Simulation summary

| formula | symmetry | system | theory | remark | result |
|---|---|---|---|---|---|
| Rb3Bi2PuS6 | C2/m | - | r2SCAN+rVV10 | - | electron effective mass 13.00 m₀ |
| Pd3Sn2S2 | I2_13 | - | DFT (r2SCAN) | - | plasma energy ħω_p 2.07 eV; rms band velocity at the Fermi level 2.95 ×10⁵ m/s; product of electrical resistivity ρ and carrier mean free path λ 38.0 ×10⁻¹⁶ Ω m² |
| Ca2HfTaAs4 | P2/m | - | DFT (r2SCAN) | metallic, and in good metals electrons carry most of the heat | Pugh's ratio B/G 1.50; v_l 4.79 km/s; transverse sound velocity 2.85 km/s; average elastic wave velocity v_m 3.16 km/s; Debye characteristic temperature 336 K; minimum lattice thermal conductivity 0.75 W m-1 K-1 |
| FeRuPt4Ni4 | P4mm | +0.75% biaxial strain in the (110) plane | DFT-PBEsol | - | DOS near E_F (about ±0.2 eV) 1.379 states/eV per atom; spin polarization near the Fermi level -37.82 %; largest local spin magnetic moment μ_spin 2.812 μ_B; E_strained − E_unstrained 1.463 meV atom⁻¹; average in-plane stress (tensile positive) 2.458 GPa |